Crystal; Space group; Method; Remark; Total spin moment [μB per formula unit]
WTiO4; P21/c; r²SCAN; -; 0.00
HfNi2Ac2Sb2F4; P-3m1; HSE06; -; 0.00
AlGaO3; Pnma; r²SCAN; -; 0.00
Li5VO4; P-1; r2SCAN+U; -; 0.00
MgCuO2; I41/amd; r2SCAN+U; -; 0.00
CrLaGeO5; C2/c; r²SCAN; -; 0.00
ZnCu2Ir; C2/m; r²SCAN; -; 0.00
La3Pt2Si6; P-4m2; r²SCAN; -; 0.00
Cu2Fe3Pt3; Cmmm; TM; another spin order may be lower; 10.27
BiIn2Te; R-3m; r2SCAN+rVV10; -; 0.00
Li3LaBi2; P-3m1; r2SCAN+rVV10; -; 0.00
Zn4MgCaAs4; P-3m1; r²SCAN; -; 0.00